compound  symmetry  method  result
double perovskite Sr₂GdRuO₆  -  r2SCAN  principal component of the electric field gradient at the strontium site -4.45 ×10²¹ V/m²; asymmetry parameter of the electric field gradient at Sr 0.43; abs(CQ) for Sr 32.8 MHz; frequency of the uppermost Sr NQR line 5.38 MHz; principal component of the electric field gradient at the gadolinium site 2.17 ×10²¹ V/m²; asymmetry parameter of the electric field gradient at Gd 0.50
orthorhombic SrCaPd₂Ga₄  Amm2  r2SCAN  principal component of the electric field gradient at the strontium site 5.26 ×10²¹ V/m²; asymmetry parameter of the electric field gradient at Sr 0.76; abs(CQ) for Sr 38.8 MHz; frequency of the uppermost Sr NQR line 6.15 MHz; principal component of the electric field gradient at the calcium site 2.65 ×10²¹ V/m²; asymmetry parameter of the electric field gradient at Ca 0.95